With r2SCAN, we obtain for monoclinic Pu2AgLi3S6 (C2/m) a hole mass along an axis tilted 12° from [10−1] of 0.85 m_e, an effective hole mass parallel to b of 1.0 m_e and a hole mass along an axis tilted 13° from [101] of 3.5 m_e.
With r2SCAN, we obtain for rhombohedral InSc2Te (R3m) (using the Sc2InSe cell parameters) a ρλ product along [001] of 29.66 10⁻¹⁶ Ω m².
With MACE-MPA-0 (machine-learned potential), we obtain for trigonal MgP2O6 (P-31m) (remark: without LO-TO splitting) a highest Γ-point phonon frequency of 924 1/cm.
With r2SCAN, we obtain for monoclinic Bi3O14P3 (C2) a crystal density of 5.60 g/cm^3.
Calculations on holes in BiIn3S6 (P21/m) with r²SCAN + spin-orbit coupling yield a S at carrier concentration 1e+18 cm⁻³ and T = 300 K of 603 uV/K, a S at carrier concentration 1e+19 cm⁻³ and T = 300 K of 404 uV/K and a S at carrier concentration 1e+20 cm⁻³ and T = 300 K of 207 uV/K.
Calculations on Nb4Cr5MnFe2 (Amm2) with r2SCAN yield an average Bader volume per Nb atom of 15.3 Å^3, an average Bader volume per Cr atom of 13.0 Å^3, an average Bader volume per Mn atom of 13.8 Å^3 and an average Bader volume per Fe atom of 13.7 Å^3.
With r2SCAN, we obtain for tetragonal AgCaTeF (P4/nmm) an average phonon frequency of the Ag atoms of 78 1/cm, an average phonon frequency of the Ca atoms of 164 1/cm, an average phonon frequency of the Te atoms of 99 1/cm and an average phonon frequency of the F atoms of 232 1/cm.
Calculations on triclinic Bi2O7Se (P1) with r2SCAN yield a N_V (300 K) of 2.1e+20 cm^-3, an energy offset ΔE to the next same-spin valence band of 0.04 eV and a magnitude of the VBM offset between spin channels of 0.01 eV.
With r²SCAN+rVV10, we obtain for triclinic Ta2AgF12 (P-1) a fully spin-polarised energy range at the top of the valence band of 0.21 eV and a conduction band edge splitting ΔE_c between spin channels of 4.23 eV.
Calculations on CrAm6Si2S14 (P3) with r2SCAN yield a plasma frequency of 0.52 eV, an rms band velocity at the Fermi level of 0.70 ×10⁵ m/s, a ρλ of 166 ×10⁻¹⁶ Ω m², a plasma frequency along the direction where it is lowest of 0.22 eV, a ħω_p (max) of 0.85 eV and a best-axis ρλ of 75.0 ×10⁻¹⁶ Ω m².
Calculations on orthorhombic Sn2NiBa (Cmmm) with r2SCAN yield a lightness (L*) of 72, an a* of 0.00, a CIE b* of 7 and a CIELAB chroma C* of 7.
Calculations on monoclinic TiMgSiO5 (Cc) with r2SCAN yield an rms vibrational amplitude of Mg in the a direction at 298 K of 0.091 Å, an rms vibrational amplitude of Mg in the b direction at 298 K of 0.070 Å, a square root of the c-axis mean-square displacement (MSD) of Mg at 298 K of 0.102 Å, an rms vibrational amplitude of Ti in the a direction at 298 K of 0.068 Å, an rms vibrational amplitude of Ti in the b direction at 298 K of 0.070 Å and a square root of the c-axis mean-square displacement (MSD) of Ti at 298 K of 0.073 Å.